monoclinic ordered ScSi0.75Ge0.25 (space group Cm, monoclinic); r2SCAN; density of states within about 0.4 eV of the Fermi level: 0.485 states/eV per atom; highest zone-centre vibration of the computed cell: 381.2 cm⁻¹; energy of mixing from ScSi and ScGe in the Cmcm structure: 4.675 meV/atom